Computed values

Compound	Space group	System	Method	Surface electron affinity [eV]
(100) baddeleyite-type niobium oxynitride surface	-	top layer O, then Nb, from the bulk band edges	HSE06	5.02
K2AgTaS4	Fddd	(001) surface, ending in K over 2 S, from the bulk band edges	HSE06	2.08